First-principles data

LDA predicts that TaHfW2N4 (Cm) has a volume of the unit cell of 330.3 Å³, a number of formula units Z of 4 and a volume per atom of 10.32 Å³.